Calculated properties

TlBa2LaCu2O7 [Pmm2]; r²SCAN; net moment: 0.00 μB per atom
MgAg$_5$In$_2$ [I4/mmm]; r²SCAN (remark: metallic, and in good metals electrons carry most of the heat); bulk over shear modulus: 4.56; longitudinal sound speed: 3.49 km/s; transverse sound speed: 1.44 km/s; mean sound speed: 1.63 km/s; Debye temperature: 183 K; minimum lattice thermal conductivity: 0.50 W/(m K)
(100)-oriented ordered Mg$_{0.2}$Hg$_{0.8}$Se surface [I$\bar{4}$m2], 8.7 Å film; BEEF-vdW (remark: doubtful: it includes the strain energy of another functional's geometry); surface energy: 0.22 J/m²
CuZnBr$_4$ [I$\bar{4}$]; r²SCAN+rVV10; energy of formation: -0.66 eV per atom
tritin octafluoride [P2$_1$/c]; GW (G₀W₀@r²SCAN); calculated least direct gap: 6.38 eV; quasiparticle weight at valence top: 0.81; quasiparticle weight at conduction bottom: 0.84; calculated band gap with spin-orbit coupling: 6.18 eV; calculated least direct gap with spin-orbit coupling: 6.37 eV
VOF3 [P21/c]; r²SCAN+rVV10; highest phonon frequency: 1148 cm-1; highest longitudinal phonon frequency at gamma: 1148 cm-1; mean phonon frequency: 366 cm-1; Debye temperature of the mean phonon frequency: 703 K; widest phonon gap: 313 cm-1; zero point energy: 68.1 meV/atom
Mn2FeAl3 [P4/mmm], neutral Al vacancy, site 2h at 0.5 0.5 0.17, Al-rich; r²SCAN (remark: ends as Fe on Al's site beside a vacancy of Fe); unrelaxed formation energy: 2.59 eV; change of net moment: 1.3 μB
CoGa [C2/m]; r²SCAN; elastic constant (C46): -8.0 GPa
Pd$_2$B (010) (Pnnm)/BaZrN$_2$ (001) (P4/nmm) interface; r²SCAN+rVV10; shortest distance across: 2.00 Å; interface dipole: 2.87 eV
chromium oxyhydroxide [Pmn2$_1$]; r²SCAN+U; energy of formation: -1.92 eV per atom [lab value: Cr2O3(H2O) (phase not stated): formation enthalpy -360 kcal/mol (298 K)]
SrZr(PO$_4$)$_2$ [P$\bar{1}$], Ho at the Sr position; r²SCAN with HSE06 band edges (remark: further charges may be stable); zero phonon line (hole capture at charge 0): 4.68 eV; relaxation energy (hole capture at charge 0): 1.08 eV; mean phonon energy (hole capture at charge 0): 84 meV; classical barrier to nonradiative capture (hole capture at charge 0): 2.98 eV; emission peak if radiative (hole capture at charge 0): 3.60 eV; emission width at 300 K (hole capture at charge 0): 0.74 eV
NaInHfF$_6$ [P312], +3% biaxial strain in the (10-10) plane; HSE06; calculated smallest direct gap: 5.738 eV; energy relative to the unstrained cell: 1.898 meV/atom; mean in-plane stress, positive in tension: 0.744 GPa